MgNiGa (space group Pnma, No. 62)
functional: a learned potential, which relaxed it where DFT didn't
MLIP equilibrium volume V$_0$: 15.07 Å3/atom
ΔE$_f$ (MLIP-only relaxation): -0.315 eV/atom
energy above the hull after geometry optimization with a machine-learning force field alone: 56 meV per atom

CoMnF$_4$ (space group P2/m, No. 10)
functional: r²SCAN+U
cell volume per atom: 12.3 Å3/atom